DFT results

PdSe2Br (P2/m, monoclinic) by r²SCAN → cell volume 92.56 Å³, number of atoms in the cell 4, volume per atom 23.14 Å³
Y3Ru2Cu intermetallic (P4/mmm, tetragonal) by r²SCAN → cell volume (Z = 1) 120.1 Å³
YAg intermetallic (R-3m, rhombohedral) by GGA-PBEsol → cell volume (hexagonal axes, 6 atoms) 137.8 Å³
barium titanium phosphide (Ba4TiP4) (P-43n, cubic) by r2SCAN+rVV10 → cell volume (72 atoms) 2284 Å³, volume per atom 31.72 Å³
Li4AlRhO6 (C2) by r²SCAN → cell volume (Z = 2) 203.5 Å³, volume per atom 8.480 Å³
Pd4Pt3 intermetallic (C2/m, monoclinic) by r²SCAN → cell volume (Z = 2) 215.7 Å³
ScAgGa intermetallic (Immm, orthorhombic) by r2SCAN+D3(BJ)-ATM → cell volume 218.1 Å³, number of atoms in the cell 12
Be3SiP2S2 (P-4m2, tetragonal) by r2SCANh → cell volume 124.5 Å³, number of atoms in the cell 8, volume per atom 15.56 Å³
ScNiRu intermetallic (Imma, orthorhombic) by r²SCAN → cell volume (Z = 4) 177.6 Å³
Sr2IrRuFe2Si4 (C222) by GGA-PBEsol → cell volume (Z = 2) 338.6 Å³
Ru2NiCu (P4/mmm) by r2SCAN+rVV10 → cell volume 49.01 Å³, number of atoms in the cell 4
CsRbKIrBr6 (F-43m, cubic) by HSE → cell volume (Z = 4) 1421 Å³, volume per atom 35.53 Å³